DFT results

crystal; space group; theory; remark; result
Mg3HfIr4; P4/mmm; DFT-r2SCAN; -; "E_above_hull 9 meV atom⁻¹; cohesive energy 5.65 eV per atom; DOS at the Fermi level 0.32 per eV per atom; band value of the electronic specific heat coefficient 6.00 mJ/(mol K²); mass per unit volume 13.8 g/cm^3; spin-orbit-corrected formation energy per atom -0.628 eV per atom"
Ca2Co2Ge2C; C2/m; DFT-r2SCAN; -; "E_above_hull 39 meV atom⁻¹; cohesive energy 4.54 eV per atom; DOS at the Fermi level 0.43 per eV per atom; band value of the electronic specific heat coefficient 7.07 mJ/(mol K²); mass per unit volume 5.09 g/cm^3"
Ni3Sn2 in which Au and Zn respectively replace 6 of 12 Ni and 2 of 8 Sn atoms; -; DFT-r2SCAN; it fails the test of stability; "ΔV/V on formation from the elements -6.04 %; energy of formation ΔE_f -0.166 eV/atom; decomposition energy (compound minus competing phases) 0.058 eV/atom"
Hf3Pd4P4; Pm; DFT-r2SCAN; -; "E_above_hull 10 meV atom⁻¹; cohesive energy 5.46 eV per atom; DOS at the Fermi level 0.09 per eV per atom; band value of the electronic specific heat coefficient 2.3 mJ/(mol K²); mass per unit volume 9.88 g/cm^3; spin-orbit-corrected formation energy per atom -0.997 eV per atom"